Calculated properties

Task: estimate the GGA-PBEsol result for Cu2Ag4Fr2TeS3 (Cm).
Answer: cell volume V 751.4 Å³ and number of formula units Z 2